Simulation summary

La4Sb3S (P2/c) was studied in DFT-r2SCAN, where its magnetic moment equals 0.00 μB per formula unit.

Nb₂SiO₇ (C2) was studied in r2SCAN+rVV10, where its magnetic moment equals 0.00 μB/formula unit.